DFT results

* tetragonal Ba2AuZn4Al3 (P-4m2, #115): DFT-r2SCAN aluminum 3p occupation number per atom 3.2, Al 3p-band center vs. E_F (occupied states) -2.07 eV
* tetragonal Ag3CuIn4Te8 (P-4, #81): r2SCAN+rVV10 indium 5p occupation number per atom 1.7, tellurium 5s occupation number per atom 1.7, DOS-weighted average of E − E_VBM over occupied Te 5s states -11.37 eV, tellurium 5p occupation number per atom 4.5, DOS-weighted average of E − E_VBM over occupied Te 5p states -2.80 eV
* tetragonal BaAuZn2P (I4mm, #107): DFT-r2SCAN barium 5p occupation number per atom 6.0, Ba 5p-band center vs. E_F (occupied states) -13.65 eV, gold 5d occupation number per atom 9.8, Au 5d-band center vs. E_F (occupied states) -4.99 eV, zinc 3d occupation number per atom 10, Zn 3d-band center vs. E_F (occupied states) -7.58 eV
* La4AsP2N (Cmcm): r2SCAN+rVV10 arsenic 4p occupation number per atom 4.0, DOS-weighted average of E − E_VBM over occupied As 4p states -1.27 eV, phosphorus 3p occupation number per atom 3.8, DOS-weighted average of E − E_VBM over occupied P 3p states -1.74 eV, nitrogen 2p occupation number per atom 3.8, DOS-weighted average of E − E_VBM over occupied N 2p states -1.90 eV
* rhombohedral SrCa7Mn7TiO24 (R3m, #160): r2SCAN+U manganese 3d occupation number per atom 4.8, DOS-weighted average of E − E_VBM over occupied Mn 3d states -4.48 eV, titanium 3d occupation number per atom 2.0, DOS-weighted average of E − E_VBM over occupied Ti 3d states -3.85 eV, oxygen 2p occupation number per atom 5.1, DOS-weighted average of E − E_VBM over occupied O 2p states -2.74 eV
* Ga3O3N (R-3m): DFT-r2SCAN gallium 4s occupation number per atom 0.6, DOS-weighted average of E − E_VBM over occupied Ga 4s states -6.16 eV, gallium 4p occupation number per atom 0.8, DOS-weighted average of E − E_VBM over occupied Ga 4p states -3.97 eV, oxygen 2p occupation number per atom 4.9, DOS-weighted average of E − E_VBM over occupied O 2p states -3.40 eV
* orthorhombic CaAg6Al6 (Immm, #71): DFT-r2SCAN silver 4d occupation number per atom 9.8, Ag 4d-band center vs. E_F (occupied states) -5.65 eV, aluminum 3p occupation number per atom 2.6, Al 3p-band center vs. E_F (occupied states) -3.89 eV
* dravite (NaMg3Al6Si6O18(BO3)3(OH)4): DFT-r2SCAN boron 2p occupation number per atom 1.0, DOS-weighted average of E − E_VBM over occupied B 2p states -4.35 eV, oxygen 2p occupation number per atom 5.2, DOS-weighted average of E − E_VBM over occupied O 2p states -3.04 eV
* PtAg4Au7 (P-1): DFT-r2SCAN platinum 5d occupation number per atom 9.3, Pt 5d-band center vs. E_F (occupied states) -2.41 eV, silver 4d occupation number per atom 9.9, Ag 4d-band center vs. E_F (occupied states) -4.55 eV, gold 5d occupation number per atom 9.8, Au 5d-band center vs. E_F (occupied states) -4.28 eV
* tetragonal LiBe2AlSe4 (I-42m, #121): DFT-r2SCAN aluminum 3p occupation number per atom 1.6, selenium 4p occupation number per atom 4.6, DOS-weighted average of E − E_VBM over occupied Se 4p states -2.19 eV
* monoclinic FeAu2ScO6 (C2/c, #15): r2SCAN+U iron 3d occupation number per atom 5.7, DOS-weighted average of E − E_VBM over occupied Fe 3d states -6.34 eV, gold 5d occupation number per atom 8.8, DOS-weighted average of E − E_VBM over occupied Au 5d states -4.01 eV, scandium 3d occupation number per atom 1.2, DOS-weighted average of E − E_VBM over occupied Sc 3d states -3.66 eV
* tetragonal NiAu2Zn4 (I4/mmm, #139): DFT-r2SCAN nickel 3d occupation number per atom 9.1, Ni 3d-band center vs. E_F (occupied states) -1.70 eV, gold 5d occupation number per atom 9.8, Au 5d-band center vs. E_F (occupied states) -5.06 eV, zinc 3d occupation number per atom 10, Zn 3d-band center vs. E_F (occupied states) -7.45 eV
* C3H10CdCl2O2S (Pna21): r2SCAN+rVV10 oxygen 2p occupation number per atom 4.9, DOS-weighted average of E − E_VBM over occupied O 2p states -3.34 eV, sulfur 3p occupation number per atom 2.7, DOS-weighted average of E − E_VBM over occupied S 3p states -4.06 eV, chlorine 3p occupation number per atom 5.7, DOS-weighted average of E − E_VBM over occupied Cl 3p states -1.23 eV
* triclinic CuCoAs2O7 (P1, #1): r2SCAN+U copper 3d occupation number per atom 9.2, DOS-weighted average of E − E_VBM over occupied Cu 3d states -2.04 eV, cobalt 3d occupation number per atom 7.1, DOS-weighted average of E − E_VBM over occupied Co 3d states -2.33 eV, arsenic 4s occupation number per atom 0.5, DOS-weighted average of E − E_VBM over occupied As 4s states -9.77 eV
* monoclinic NaAgCd2Cl6 (C2/c, #15): r2SCAN+rVV10 silver 4d occupation number per atom 9.9, DOS-weighted average of E − E_VBM over occupied Ag 4d states -1.55 eV, cadmium 4d occupation number per atom 10, DOS-weighted average of E − E_VBM over occupied Cd 4d states -7.88 eV, chlorine 3p occupation number per atom 5.7, DOS-weighted average of E − E_VBM over occupied Cl 3p states -2.69 eV
* monoclinic ScTi2S4 (C2/m, #12): DFT-r2SCAN scandium 3d occupation number per atom 1.7, titanium 3d occupation number per atom 2.8, Ti 3d-band center vs. E_F (occupied states) -2.79 eV, sulfur 3p occupation number per atom 4.7, S 3p-band center vs. E_F (occupied states) -4.33 eV